DFT results

Within PBEsol + SOC, MnP-type ZrTe is found to have a resistivity at room temperature with current parallel to a of 84 μΩ cm, a ρb(300 K) of 59 μΩ cm and a ρ (I ∥ c) at room temperature of 82 μΩ cm.
Within r2SCAN, AlB2-type BaGa2 (P6/mmm) is found to have a resistivity at room temperature with current parallel to a of 64 μΩ cm and a ρ (I ∥ c) at room temperature of 210 μΩ cm.
Within r2SCAN, Ag1 La2 Mg4 Ru1 (Amm2) is found to have a resistivity at room temperature with current parallel to a of 59 μΩ cm, a ρb(300 K) of 38 μΩ cm and a ρ (I ∥ c) at room temperature of 110 μΩ cm.
C3 Ta4 (R3m) was studied in r2SCAN, where its resistivity at room temperature with current parallel to a equals 58 μΩ cm and its ρ (I ∥ c) at room temperature equals 84 μΩ cm. As measured, TaC0.75 (alloy, γ, Fm-3m) has a resistivity of 110.8 μΩ cm.